| Formula | Symmetry | Functional | Result |
|---|---|---|---|
| Hf$_4$RuCo | P4/mmm | r²SCAN | cell volume V 108.7 Å³; number of formula units Z 1 |
| Sn$_2$SeTe | R$\bar{3}$m | GGA-PBEsol | cell volume V (hexagonal axes) 343.2 Å³; number of formula units Z 3 |
| TaVIr$_{10}$ | Imm2 | GGA-PBEsol | cell volume V (24 atoms) 340.7 Å³ |
| In$_4$N$_3$As | P3m1 | PET-OMat-S (machine-learned potential) | cell volume V 151.1 Å³; number of formula units Z 1 |
| Ta$_4$SiP | P4/mcc | r²SCAN | cell volume V (Z = 2) 188.5 Å³ |
| C$_8$H$_{10}$S$_2$ | P1 | r2SCAN+D4 | cell volume V 205.2 Å³; number of atoms in the cell 20 |
| Na$_4$MnOF$_4$ | R3m | r²SCAN | cell volume V (hexagonal axes, 60 atoms) 741.6 Å³; volume per atom 12.36 Å³ |
| Hg$_3$HfSe$_2$Br$_6$ | P2$_1$/c | PET-MAD-S 1.6 (machine-learned potential) | cell volume V (24 atoms) 740.9 Å³; volume per atom 30.87 Å³ |